Calculated properties

With r²SCAN+U, we obtain for Li<sub>6</sub>Ni<sub>3</sub>Fe<sub>5</sub>CrO<sub>15</sub> in C2/c a formation energy from the elements of -1.9 eV atom⁻¹.
With DFT (r2SCAN), we obtain for MgPt<sub>6</sub>Al in P4/mmm a formation energy from the elements of -0.7 eV atom⁻¹.